Computed values

With r2SCAN with HSE06 band edges, we obtain for Nb<sub>Ti</sub> in BaTi<sub>2</sub>F<sub>10</sub> [C2/c] (remark: further charges may be stable) a ZPL energy for hole capture by the 0 charge state of 5.16 eV, a lattice reorganization energy λ (h⁺ capture, initial q = 0) of 0.86 eV, an average phonon energy for hole capture in charge state 0 of 69 meV, a lower bound on the HR factor for hole capture at charge 0 of 12.4 and a PL peak position for radiative hole capture by the 0 charge state of 4.30 eV.
Calculations on substitutional Sm on the Ag site in AgInTeS [#9] with r2SCAN+rVV10 with HSE06 band edges (remark: further charges may be stable) yield a ZPL energy for hole capture by the 0 charge state of 0.87 eV, a lattice reorganization energy λ (h⁺ capture, initial q = 0) of 0.46 eV, an average phonon energy for hole capture in charge state 0 of 15 meV, a lower bound on the HR factor for hole capture at charge 0 of 30.2, a classical barrier for nonradiative hole capture in charge state 0 of 0.09 eV and a PL peak position for radiative hole capture by the 0 charge state of 0.41 eV.
With r2SCAN+rVV10 with HSE06 band edges, we obtain for S on O's site in Pb(OH)Cl [C2/m] a zero-phonon line energy E<sub>ZPL</sub> for capture of an electron by the defect with charge +1 of 2.91 eV, a d<sub>FC</sub> (electron capture, initial charge state +1) of 1.19 eV, a ⟨ħω⟩ (e⁻ capture, initial q = +1) of 44 meV, a lower-bound estimate of the Huang–Rhys parameter S for electron trapping in charge state +1 of 26.8, a classical electron capture barrier ΔE<sub>b</sub> (initial charge +1) of 0.62 eV and an emission maximum assuming radiative electron capture by a center of charge +1 of 1.72 eV.
Calculations on F<sub>O</sub> in Sr<sub>7</sub>Hf(BO<sub>3</sub>)<sub>6</sub> [R-3] (18f (0.01, 0.74, 0.8)) with r2SCAN with HSE06 band edges (remark: further charges may be stable) yield a ZPL energy for hole capture by the -1 charge state of 4.47 eV, a lattice reorganization energy λ (h⁺ capture, initial q = -1) of 1.92 eV, an average phonon energy for hole capture in charge state -1 of 75 meV, a classical barrier for nonradiative hole capture in charge state -1 of 0.85 eV, a PL peak position for radiative hole capture by the -1 charge state of 2.55 eV and a 300 K emission peak width (FWHM) for capture of a VBM hole by the -1 charge state of 0.95 eV.
With r2SCAN with HSE06 band edges, we obtain for Mg<sub>Al</sub> in spinel ZnAl<sub>2</sub>S<sub>4</sub> (remark: further charges may be stable) a zero-phonon line energy E<sub>ZPL</sub> for capture of an electron by the defect with charge 0 of 3.00 eV.
With r2SCAN with HSE06 band edges, we obtain for Co<sub>La</sub> in hexagonal La<sub>2</sub>O<sub>3</sub> a zero-phonon line energy E<sub>ZPL</sub> for capture of an electron by the defect with charge 0 of 2.86 eV, a d<sub>FC</sub> (electron capture, initial charge state 0) of 1.05 eV, a ⟨ħω⟩ (e⁻ capture, initial q = 0) of 64 meV, a lower-bound estimate of the Huang–Rhys parameter S for electron trapping in charge state 0 of 16.4, a classical electron capture barrier ΔE<sub>b</sub> (initial charge 0) of 0.78 eV and an emission maximum assuming radiative electron capture by a center of charge 0 of 1.81 eV.
With r2SCAN with HSE06 band edges, we obtain for S<sub>i</sub> in AgCuAl<sub>2</sub>S<sub>4</sub> [I-42m] a ZPL energy for hole capture by the -1 charge state of 1.89 eV, a lattice reorganization energy λ (h⁺ capture, initial q = -1) of 0.91 eV, a PL peak position for radiative hole capture by the -1 charge state of 0.98 eV and a 300 K emission peak width (FWHM) for capture of a VBM hole by the -1 charge state of 0.52 eV.
With r2SCAN with HSE06 band edges, we obtain for Se<sub>i</sub> in spinel MgSc<sub>2</sub>Se<sub>4</sub> [Fd-3m] a zero-phonon line energy E<sub>ZPL</sub> for capture of an electron by the defect with charge +1 of 1.81 eV, a d<sub>FC</sub> (electron capture, initial charge state +1) of 0.36 eV, a ⟨ħω⟩ (e⁻ capture, initial q = +1) of 26 meV, a lower-bound estimate of the Huang–Rhys parameter S for electron trapping in charge state +1 of 13.8, a classical electron capture barrier ΔE<sub>b</sub> (initial charge +1) of 1.46 eV and an emission maximum assuming radiative electron capture by a center of charge +1 of 1.45 eV.
Calculations on As<sub>Al</sub> in ordered AlSb<sub>0.5</sub>As<sub>0.5</sub> [P-4m2] with HSE06 yield a ZPL energy for hole capture by the 0 charge state of 0.75 eV, a lattice reorganization energy λ (h⁺ capture, initial q = 0) of 0.16 eV, an average phonon energy for hole capture in charge state 0 of 30 meV, a lower bound on the HR factor for hole capture at charge 0 of 5.2, a classical barrier for nonradiative hole capture in charge state 0 of 0.57 eV and a PL peak position for radiative hole capture by the 0 charge state of 0.60 eV.
With r2SCAN with HSE06 band edges, we obtain for Mn<sub>Sb</sub> in double perovskite Ba<sub>2</sub>YSbO<sub>6</sub> [Fm-3m] a ZPL energy for hole capture by the -2 charge state of 3.97 eV, a lattice reorganization energy λ (h⁺ capture, initial q = -2) of 1.12 eV, an average phonon energy for hole capture in charge state -2 of 67 meV, a lower bound on the HR factor for hole capture at charge -2 of 16.7, a classical barrier for nonradiative hole capture in charge state -2 of 1.81 eV and a PL peak position for radiative hole capture by the -2 charge state of 2.85 eV.
Calculations on V<sub>Cs</sub> in anti-CdCl2-type Cs<sub>2</sub>O with r2SCAN+rVV10 with HSE06 band edges yield a zero-phonon line energy E<sub>ZPL</sub> for capture of an electron by the defect with charge 0 of 1.49 eV, a d<sub>FC</sub> (electron capture, initial charge state 0) of 0.55 eV, a ⟨ħω⟩ (e⁻ capture, initial q = 0) of 27 meV, a lower-bound estimate of the Huang–Rhys parameter S for electron trapping in charge state 0 of 20.1, a classical electron capture barrier ΔE<sub>b</sub> (initial charge 0) of 0.40 eV and an emission maximum assuming radiative electron capture by a center of charge 0 of 0.94 eV.
Calculations on N<sub>O</sub> in Al<sub>2</sub>SiO<sub>5</sub> [Pnnm] (4g site at (0.42, 0.64, 0)) with r2SCAN with HSE06 band edges (remark: further charges may be stable) yield a zero-phonon line energy E<sub>ZPL</sub> for capture of an electron by the defect with charge 0 of 4.02 eV, a d<sub>FC</sub> (electron capture, initial charge state 0) of 1.44 eV, a ⟨ħω⟩ (e⁻ capture, initial q = 0) of 86 meV, a lower-bound estimate of the Huang–Rhys parameter S for electron trapping in charge state 0 of 16.9, a classical electron capture barrier ΔE<sub>b</sub> (initial charge 0) of 1.15 eV and an emission maximum assuming radiative electron capture by a center of charge 0 of 2.58 eV.
Calculations on O<sub>i</sub> in TiGeO<sub>4</sub> [P2<sub>1</sub>/c] with r2SCAN with HSE06 band edges (remark: further charges may be stable) yield a ZPL energy for hole capture by the -2 charge state of 1.62 eV and a classical barrier for nonradiative hole capture in charge state -2 of 0.04 eV.
With HSE06, we obtain for Ru<sub>i</sub> in Pb<sub>2</sub>ZrTiO<sub>6</sub> [R3m] (remark: further charges may be stable) a ZPL energy for hole capture by the +1 charge state of 2.24 eV, a lattice reorganization energy λ (h⁺ capture, initial q = +1) of 0.61 eV, an average phonon energy for hole capture in charge state +1 of 46 meV, a lower bound on the HR factor for hole capture at charge +1 of 13.2, a classical barrier for nonradiative hole capture in charge state +1 of 1.08 eV and a PL peak position for radiative hole capture by the +1 charge state of 1.63 eV.
Calculations on Ag<sub>Mo</sub> in molybdenite (MoS<sub>2</sub>) [P6<sub>3</sub>/mmc] with DD-RSH-CAM yield a zero-phonon line energy E<sub>ZPL</sub> for capture of an electron by the defect with charge 0 of 0.88 eV, a d<sub>FC</sub> (electron capture, initial charge state 0) of 0.04 eV, an emission maximum assuming radiative electron capture by a center of charge 0 of 0.85 eV and a full width at half maximum of the emission band at 300 K for electron capture at charge 0 of 0.11 eV.
With r2SCAN+rVV10 with HSE06 band edges, we obtain for Sn<sub>Sb</sub> in stibioclaudetite (SbAsO<sub>3</sub>) a zero-phonon line energy E<sub>ZPL</sub> for capture of an electron by the defect with charge 0 of 2.85 eV, a d<sub>FC</sub> (electron capture, initial charge state 0) of 0.78 eV, a ⟨ħω⟩ (e⁻ capture, initial q = 0) of 61 meV, a lower-bound estimate of the Huang–Rhys parameter S for electron trapping in charge state 0 of 12.7, a classical electron capture barrier ΔE<sub>b</sub> (initial charge 0) of 1.38 eV and an emission maximum assuming radiative electron capture by a center of charge 0 of 2.07 eV.